Calculations on trigonal Bi1 In5 Ni2 Pd2 in No. 156 with DFT-PBEsol yield a unit cell volume (10 atoms) of 193.0 Å³ and a volume per atom of 19.30 Å³.
With r2SCAN+rVV10, we obtain for trigonal Nb1 S6 Sn2 in No. 162 a volume of the conventional unit cell of 203.3 Å³, a number of atoms in the cell of 9 and a volume per atom of 22.59 Å³.
Calculations on half-Heusler ScNiBi with DFT-r2SCAN yield a conventional cell volume of 239.4 Å³, a number of formula units Z of 4 and a volume per atom of 19.95 Å³.
Calculations on orthorhombic Cr1 N6 Zr5 in No. 47 with DFT-PBEsol yield a volume of the unit cell (12 atoms) of 136.1 Å³.
With PET-OMat-S (machine-learned potential), we obtain for orthorhombic Cd4 S3 Te1 in No. 38 a unit cell volume (16 atoms) of 456.9 Å³.
Calculations on hexagonal Co1 Fe2 Ni1 in No. 187 with MEAM (force field) yield a unit cell volume of 45.74 Å³ and a number of formula units Z of 1.
Calculations on trigonal Br6 Cs2 K1 Ni1 in No. 164 with r2SCAN+U+rVV10 yield a conventional cell volume (Z = 1) of 365.4 Å³.
Calculations on trigonal Hg2 Mg1 Se1 Te2 in No. 156 with DFT (LDA) yield a unit cell volume (Z = 1) of 185.5 Å³.
Calculations on orthorhombic Ge2 Hf1 Sc1 in No. 38 with DFT-r2SCAN yield a cell volume V (Z = 2) of 148.2 Å³.
Calculations on orthorhombic Al4 Cu1 Ni1 Rh2 in No. 38 with DFT-PBEsol yield a unit cell volume (Z = 2) of 204.6 Å³.
Calculations on rock-salt yttrium antimonide in No. 225 with DFT-r2SCAN yield a cell volume V (Z = 4) of 239.4 Å³ and a volume per atom of 29.92 Å³.
Calculations on w-BN in P63mc with DFT-PBEsol yield a cell volume V (Z = 2) of 23.54 Å³.
Calculations on tetragonal Cd1 Ni3 in No. 139 with DFT-r2SCAN yield a unit-cell volume (8 atoms) of 101.0 Å³.
Calculations on triclinic Mo1 O8 Ta1 V1 in No. 1 with PET-OMat-S (machine-learned potential) yield a volume of the conventional unit cell (11 atoms) of 151.6 Å³.
Calculations on orthorhombic potassium aurate in No. 63 with DFT-PBEsol yield a unit cell volume of 305.2 Å³, a number of formula units Z of 4 and a volume per atom of 19.08 Å³.
With DFT-r2SCAN, we obtain for monoclinic Br2 Ca4 S1 Te1 in No. 10 a volume of the conventional unit cell (8 atoms) of 218.6 Å³.
Calculations on tetragonal Ge2 La1 Mg1 Pt1 in No. 119 with DFT-PBEsol yield a unit cell volume of 195.8 Å³, a number of atoms in the cell of 10 and a volume per atom of 19.58 Å³.
Calculations on orthorhombic Hg1 S2 Zn1 in No. 31 with DFT-PBEsol yield a cell volume V of 176.0 Å³, a number of formula units Z of 2 and a volume per atom of 22.00 Å³.
Calculations on SrNiGeZn2 in Cmcm with DFT (LDA) yield a volume of the unit cell of 351.0 Å³, a number of formula units Z of 4 and a volume per atom of 17.55 Å³.
With MS-B86bl, we obtain for tetragonal Ag2 Au1 Sc1 in No. 139 a unit cell volume (8 atoms) of 143.0 Å³.
With r2SCAN+U, we obtain for monoclinic Ca1 In2 Ni1 O5 in No. 10 a unit cell volume of 215.8 Å³ and a number of atoms in the cell of 18.
With DFT-PBEsol, we obtain for monoclinic Au2 In1 Sb1 in No. 6 a unit cell volume (4 atoms) of 85.51 Å³.
With SevenNet-l3i5 (machine-learned potential), we obtain for tetragonal indium(I) selenide in No. 139 (remark: doubtful: it relaxed to a cell whose proportions differ from the given one's by over 8%) a volume of the unit cell of 208.2 Å³, a number of atoms in the cell of 6 and a volume per atom of 34.70 Å³.
With PBE+D3, we obtain for Sm-type lithium metal a cell volume (hexagonal axes, 9 atoms) of 169.4 Å³.